* Co<sub>2</sub>PdTa<sub>4</sub>Se<sub>12</sub> (C2/m, No. 12): r2SCAN+rVV10 calculated SOC-corrected band gap 0.00 eV